formula	symmetry	system	theory	constant-volume heat capacity at 298 K (PBEsol, harmonic approximation) [J/(mol K)]
Rb2CuRhCl6	Fm-3m	-	PBEsol, harmonic, at constant volume	239
SnTe4ThTl2	C2/m, monoclinic	-	PBEsol, harmonic, at constant volume	196.8
Br4InLa	I41/amd, tetragonal	-	PBEsol, harmonic, at constant volume	147.0
BaCuFeO5Tm	P4mm, tetragonal	-	PBEsol, harmonic, at constant volume	188.1
CaHN	R3m, rhombohedral	-	PBEsol, harmonic, at constant volume	48.6
NbSnTi	Pnma, orthorhombic	element: Sn	PBEsol, harmonic, at constant volume	69.9
Li3NbO4	P63mc, hexagonal	-	PBEsol, harmonic, at constant volume	145.6
Al2C2Y	P-3m1, trigonal	element: Y	PBEsol, harmonic, at constant volume	91.5
FeLa2NaO6	R-3, rhombohedral	-	PBEsol, harmonic, at constant volume	200
BePtSi3	P3m1, trigonal	-	PBEsol, harmonic, at constant volume	104.5
CaCl6Li2Mg	C2/c, monoclinic	-	PBEsol, harmonic, at constant volume	229
Br6Cs2IrTl	Fm-3m, cubic	element: Cs	PBEsol, harmonic, at constant volume	244
Sn2Th	Cmcm, orthorhombic	element: Sn	PBEsol, harmonic, at constant volume	73.2
CaBiO2Cl	I4mm	-	PBEsol, harmonic, at constant volume	108.0
half-Heusler HfIrSb	-	element: Sb	PBEsol, harmonic, at constant volume	71.7
LiRaF3	Pm-3m	-	PBEsol, harmonic, at constant volume	111.5
As3CsK2Zn3	P-62m, hexagonal	element: K	PBEsol, harmonic, at constant volume	216.0
Cu3LiN2Na2	C2/m, monoclinic	-	PBEsol, harmonic, at constant volume	166.4
LiMgPtSi	F-43m, cubic	element: Pt	PBEsol, harmonic, at constant volume	87.2